Computed values

- cubic CdSe(100) with a cubic CdS(100) overlayer, lattice match 4: HSE06 valence offset (film less substrate) -0.52 eV
- cubic AlAs(110) with a rhombohedral AlF3(10-14) overlayer: r2SCAN+rVV10 with HSE06 band edges valence offset (film less substrate) -7.02 eV, conduction offset (film less substrate) 1.75 eV
- cubic ZnFe2O4(100) with a SnSe(010) [Cmcm] overlayer: r2SCAN+rVV10 with HSE06 band edges valence offset (film less substrate) 1.88 eV, conduction offset (film less substrate) -0.521 eV
- cubic GaSb(100) with a cubic ZnTe(100) overlayer, lattice match 2: r2SCAN+rVV10 valence offset (film less substrate) -0.43 eV; vs experiment: the interface of GaSb with ZnTe: valence band offset 0.34 eV (in size, crystalline ZnTe on GaSb(110), photoemission)
- Pnma LaLuO3(100) on P-4m2 AlGaAs2(112) [zincblende (110)]: r2SCAN+rVV10 with HSE06 band edges valence offset (film less substrate) -2.59 eV, conduction offset (film less substrate) 2.22 eV
- triclinic HfZrO4(001) [baddeleyite (001)] with a bixbyite Lu2O3(100) overlayer: r2SCAN+rVV10 with HSE06 band edges valence offset (film less substrate) 0.46 eV, conduction offset (film less substrate) 0.81 eV
- orthorhombic NdBO3(011) with a rhombohedral NaScO2(0001) overlayer: r2SCAN+rVV10 with HSE06 band edges (remark: 4f levels left out) valence offset (film less substrate) -0.121 eV, conduction offset (film less substrate) -0.756 eV
- cubic GeTe(111) with a monoclinic CaTiSiO5(100) overlayer: r2SCAN+rVV10 with HSE06 band edges valence offset (film less substrate) -4.05 eV, conduction offset (film less substrate) 0.41 eV